Simulation summary

DFT-r2SCAN run on monoclinic Y2Au3Ga2 (space group C2/m) finished: resistivity times mean free path along worst axis = 44.3 ×10⁻¹⁶ Ω m²
DFT-r2SCAN run on LaScPd3 (space group P21/c) finished: resistivity times mean free path along worst axis = 43.7 ×10⁻¹⁶ Ω m²
DFT-r2SCAN run on monoclinic Ca3AgGa3 (space group C2/m) finished: resistivity times mean free path along worst axis = 31.8 ×10⁻¹⁶ Ω m²
DFT-r2SCAN run on tetragonal LaPd8Ga4 (space group I4/mmm) finished: resistivity times mean free path along worst axis = 14.8 ×10⁻¹⁶ Ω m²
DFT-r2SCAN run on monoclinic Ni2Pt (space group C2/m) finished: resistivity times mean free path along worst axis = 10.5 ×10⁻¹⁶ Ω m², spin polarisation of current = 33 %
DFT-r2SCAN run on V4CrMn5 (space group P4/mmm) finished: resistivity times mean free path along worst axis = 14.8 ×10⁻¹⁶ Ω m², spin polarisation of current = 86 %
DFT-r2SCAN run on tetragonal Cu2AuSiS4 (space group I-42m) finished: resistivity times mean free path along worst axis = 33.4 ×10⁻¹⁶ Ω m²
DFT-r2SCAN run on La5In (space group Cmmm) finished: resistivity times mean free path along worst axis = 18.8 ×10⁻¹⁶ Ω m²
DFT-r2SCAN run on Ti2Nb3Ge3 (space group Cmcm) finished: resistivity times mean free path along worst axis = 34.6 ×10⁻¹⁶ Ω m²
DFT-r2SCAN run on tetragonal Sc2RuPt (space group P4/mmm) finished: resistivity times mean free path along worst axis = 22.3 ×10⁻¹⁶ Ω m²
r2SCAN+rVV10 run on Ba4PtSeBr2 (space group P2/m) finished: resistivity times mean free path along worst axis = 234 ×10⁻¹⁶ Ω m², spin polarisation of current = 32 %
DFT-r2SCAN run on tetragonal Ni12Al3Ge (space group P4/mmm) finished: resistivity times mean free path along worst axis = 20.1 ×10⁻¹⁶ Ω m², spin polarisation of current = 14 %